CsSc5S8 (C2/m) by r²SCAN => mean distance from the Sc site to its first shell of neighbours 2.581 Å